* ordered InTe0.5Se0.5 (No. 160), 2D sheet, 1-layer-thick film: PET-OMat-S+D3(BJ) (machine-learned potential) energy of cleavage 0.3 J m-2
* ordered WTe1.5S0.5 (No. 8), 2D sheet, 1-layer-thick film: r²SCAN+rVV10 energy of cleavage 0.3 J m-2
* SnZrS2Se2 (No. 10), 2D sheet, 1-layer-thick film: PBE+D3(BJ) energy of cleavage 0.4 J m-2
* 3R-WS2 (No. 160), 2D sheet, 1-layer-thick film: r²SCAN+D3(BJ) energy of cleavage 0.5 J m-2
* InBi4SbTe9 (No. 8), 2D sheet, 1-layer-thick film: MACE-MPA-0+D3(BJ) (machine-learned potential) energy of cleavage 0.5 J m-2
* 1T-HfS2 (P-3m1), sheet, 3 layers: PET-OMAD-S+D3(BJ) (machine-learned potential) energy of cleavage 0.7 J m-2
* SnSb2Te4 (No. 166), 2D sheet, 2L: LDA energy of cleavage 0.3 J m-2
* HfNI (No. 166), 2D sheet, 2L: PBE+D3(BJ) energy of cleavage 0.4 J m-2
* SnGeS2 (Pmc21), sheet, 5 layers: LDA energy of cleavage 0.7 J m-2
* CrOCl (No. 59), 2D sheet, 1-layer-thick film: rVV10 energy of cleavage 0.3 J m-2
* Sb2SeTe2 (No. 160), 2D sheet, 2L: PBE+D3(BJ) energy of cleavage 0.5 J m-2
* monoclinic InSe (No. 12), 2D sheet, 1-layer-thick film: LDA energy of cleavage 0.3 J m-2
* ordered MoS1.5Se0.5 (No. 8), 2D sheet, 4L: PBE+D3(BJ) energy of cleavage 0.6 J m-2
* SnF4 (I4/mmm), sheet, 3 layers: PBE+D3(BJ) energy of cleavage 0.3 J m-2
* CdCl2 (cadmium chloride) (No. 166), 2D sheet, 3L: rVV10 energy of cleavage 0.3 J m-2
* NbSe2 (niobium selenide) (No. 166), 2D sheet, 3L: optB88-vdW energy of cleavage 0.4 J m-2
* rhombohedral MoS2, 2D sheet, 2L: LDA energy of cleavage 0.3 J m-2
* Pb3SnO4 (lead tin oxide) (No. 25), 2D sheet, 1-layer-thick film: rev-vdW-DF2 energy of cleavage 0.3 J m-2
* SnSSe (No. 12), 2D sheet, 2L: LDA energy of cleavage 0.2 J m-2
* bulk Janus 3R-MoSSe, 2D sheet, 3L: PBE+D3(BJ) energy of cleavage 0.6 J m-2
* Pt3S2Se4 (No. 12), 2D sheet, 1-layer-thick film: PET-OMAD-S+D3(BJ) (machine-learned potential) energy of cleavage 1.0 J m-2
* Hf2TiSe6 (hafnium titanium selenide) (No. 12), 2D sheet, 1-layer-thick film: PBE+D3(BJ) energy of cleavage 0.5 J m-2
* BiSbTe3 (No. 160), 2D sheet, 1-layer-thick film: PBE+D3(BJ) energy of cleavage 0.5 J m-2
* ordered GeAs0.5P0.5 (No. 8), 2D sheet, 1-layer-thick film: PBE+D3(BJ) energy of cleavage 0.5 J m-2